Computed values

We ran r²SCAN on Y5Os2O12 (space group C2/m) and found that its net magnetic moment is 0.0 μB/atom. When the (1 0 0) surface plane of CoLaSi3 (space group I4mm, No. 107) (6.2 Å thick film) is calculated with PET-OMat-S (machine-learned potential), the surface energy is 1.2 J/m2. When ScTe (space group P63/mmc) (+2% biaxial strain in the (0001) plane, other dimensions held) is calculated with HSE, the density of states within about 0.2 eV of the Fermi level is 0.453 states/eV per atom, the energy relative to the unstrained cell is 8.961 meV/atom and the mean in-plane stress, positive in tension is 2.731 GPa. We ran HSE on GaPt4La2As3 (space group P-4m2, No. 115) and found that its calculated band gap is 0.0 eV. We ran HISS on MoVF6 (space group R-3, No. 148) (+1.5% uniaxial deformation along [11-20]) and found that its volume is 14 Å³/atom. When Co4Y3Ca9O24 (space group P1, No. 1) is calculated with r²SCAN+U shifted to the HSE06 gap, the calculated onset above band gap is 0.00 eV, the onset of direct absorption at 10 per μm is 1.78 eV, the direct absorption at 589 nm is 27 per μm and the efficiency of an ideal solar cell 0.5 μm thick by direct absorption is 32.9 %. We ran r²SCAN+rVV10 on InOCl (space group Pmmn) (at 600 K) and found that its lattice thermal conductivity (a) is 5.1 W/(m K), its lattice thermal conductivity (b) is 4.5 W/(m K) and its lattice thermal conductivity (c) is 0.51 W/(m K). When Ti2AlAg2S6 (space group C2/m, No. 12) is calculated with r²SCAN, the electron density of states mass is 2.6 m_e, the effective density of conduction states at 300 K is 1e+20 per cm³, the distance to the next conduction band of its spin is 0.19 eV, the hole mass is 3.1 m_e, the hole density of states mass is 8.1 m_e and the effective density of valence states at 300 K is 5.8e+20 per cm³. When a solid solution of tantalum in platinum at a temperature of 500 K is calculated with r²SCAN, the free energy of segregation to grain boundaries is -0.076 eV, the segregation energy at the deepest site is -0.214 eV and the volume added per dissolved atom is 1.485 Å³. We ran r²SCAN on Zn2Ag (space group Cmcm, No. 63) and found that its unscreened plasma energy of free electrons is 8.45 eV, its least unscreened plasma energy over polarisations is 7.66 eV, its lowest plasmon is 9.69 eV, its plasmonic quality −ε1/ε2 at 633 nm is 0.64, its sunlight absorbed by an opaque piece is 24 % and its daylight through a 10 nm film is 22 %. We ran r²SCAN on Ru5V4Li (space group P4/mmm, No. 123) and found that its electrons per atom (filled shells, V 3d) is 3.8, its band centre from the Fermi level (filled shells, V 3d) is -2.87 eV, its electrons per atom (filled shells, Ru 4d) is 7.3 and its band centre from the Fermi level (filled shells, Ru 4d) is -3.22 eV. We ran r²SCAN+rVV10 with HSE06 band edges on Te vacancy in MgCd3Te4 (space group I-42m) (in the growth that favours it most) and found that its formation energy with Fermi level in mid gap is 1.91 eV.